First-principles data

## CaTh4(AsO4)6 [I-4m2, tetragonal]
r2SCAN results
unit cell volume: 1011 Å³
number of atoms in the cell: 70
volume per atom: 14.44 Å³

## MnCoSi4 [I4/m, tetragonal]
r2SCAN results
unit cell volume (24 atoms): 306.0 Å³
volume per atom: 12.75 Å³

## ScAlO3 [R3c]
PBEsol results
unit cell volume (hexagonal axes, 30 atoms): 292.1 Å³

## ordered Sc0.5In0.5N [Pmc21, orthorhombic]
HSE06 results
unit cell volume (8 atoms): 118.7 Å³
volume per atom: 14.84 Å³

## Hf2RuNi [P4/mmm]
PBE results
unit cell volume (4 atoms): 66.77 Å³
volume per atom: 16.69 Å³

## FePtNi6 [P-6m2, hexagonal]
PBEsol results
unit cell volume (8 atoms): 89.46 Å³

## Si2C3 [R3m, rhombohedral]
rev-vdW-DF2 results
unit cell volume (hexagonal axes): 294.1 Å³
number of atoms in the cell: 30

## Mo6AgS8 Chevrel phase
PET-OMat-S (machine-learned potential) results
unit cell volume (hexagonal axes, Z = 3): 832.9 Å³
volume per atom: 18.51 Å³